DFT results

Li6S2Te (101) surface in Immm, no. 71 by DD-RSH-CAM, as a correction to r2SCAN → DD-RSH-CAM ionization potential of the most stable surface 5.06 eV, surface EA (DD-RSH-CAM) 0.98 eV